Computed values

Compound, Symmetry, Theory, "Highest vibration at Γ, with the longitudinal shift [cm⁻¹]", Static birefringence
LaO6RuSrZn, "Pc, No. 7", "r²SCAN, with HSE06's ε∞", 713, 0.251